{"compound": "SrRuCdH6", "space_group": "Cm", "method": "r2SCAN", "calculated minimum direct energy gap [eV]": 2.724}
{"compound": "GeTl2Se2O8", "space_group": "R-3m, #166", "method": "PBEsol", "bulk elastic modulus [GPa]": 34}
{"compound": "AgCd2GaSe2S2", "space_group": "Pm", "method": "r²SCAN+rVV10", "calculated energy gap [eV]": 0.00}
{"compound": "Ca2LaPt", "space_group": "Cmcm, #63", "method": "r2SCAN", "calcium electric field gradient (Vzz) [×10²¹ V/m²]": -0.68, "(Vxx − Vyy)/Vzz at the Ca site": 0.75, "magnitude of e²qQ/h at the Ca site [MHz]": 0.673, "max. NQR freq. (Ca) [MHz]": 0.136, "(Vxx − Vyy)/Vzz at the La site": 0.03}
{"compound": "junction between ZnMgSe (Zn fraction 0.75) and InGaP (In fraction 0.3125), coherently strained to (110)-oriented Ge", "method": "HSE06 with spin–orbit coupling", "remark": "this method failed a lab check: barrier for electrons", "ΔEc (second layer relative to the first layer) [eV]": 0.0520}
{"compound": "Ca2Pd2Sn3", "space_group": "C2/m", "method": "r2SCAN", "calculated energy gap [eV]": 0.00}
{"compound": "(12-1)-oriented Sr2AuTaO6 surface", "space_group": "P21/m, #11", "method": "r2SCAN", "surface ionization energy [eV]": 6.28}
{"compound": "SrMgSnSe4", "space_group": "Fdd2, #43", "method": "r²SCAN+rVV10", "average electron effective mass [m₀]": 1.80}
{"compound": "Y4C2BiS", "space_group": "P-6m2", "method": "r2SCAN", "average interband contribution to Im(ε) in the 800–2500 nm range": 12}
{"compound": "Ag6ZnGa8", "space_group": "R-3, #148", "method": "r2SCAN", "V/N [A^3/atom]": 17.9}
{"compound": "bismuth tungsten oxide", "space_group": "Aea2, #41", "system": "missing oxygen atom, site 8b at 0.23 0.25 0.71", "method": "DD-RSH-CAM", "remark": "further charges may be stable; By its imaginary polar vibration the perfect crystal would distort at 0 K, and these numbers are for the undistorted form", "(0/2+) charge transition level above the VBM [eV]": 3.13, "(0/2+) charge transition level below the CBM [eV]": 0.79}
{"compound": "Sc3Ru3GeAs2", "space_group": "P-62m, #189", "method": "r2SCAN", "magnitude of e²qQ/h at the Ru site [MHz]": 30.2, "max. NQR freq. (Ru) [MHz]": 8.96, "germanium electric field gradient (Vzz) [×10²¹ V/m²]": -3.95, "(Vxx − Vyy)/Vzz at the Ge site": 0.00, "magnitude of e²qQ/h at the Ge site [MHz]": 18.7, "max. NQR freq. (Ge) [MHz]": 3.12}
{"compound": "P(010) (Cmce)/MoSe2(0001) (P63/mmc) interface", "method": "r²SCAN+rVV10", "ideal work of separation (W_sep) [J m-2]": 0.38, "minimum atom–atom distance between film and substrate [Å]": 3.47, "interface dipole potential [eV]": 0.08}
{"compound": "trichromium tetroxide", "space_group": "I41/amd, #141", "system": "at 300 K", "method": "r²SCAN+U", "κL along a [W/mK]": 18, "lattice thermal conductivity along [010] [W/mK]": 18, "κL,c [W/mK]": 16}
{"compound": "Na3Cr2NpSe6", "space_group": "C2/m, #12", "method": "r2SCAN", "mh* at 7° from [101] [m₀]": 2.5, "m*h,b [m₀]": 3.3, "mh* at 3° from [10−1] [m₀]": 3.5}
{"compound": "(010)-oriented bismuth tin oxide surface", "space_group": "P212121, #19", "method": "r2SCAN", "γ_surf [J m-2]": 1.08}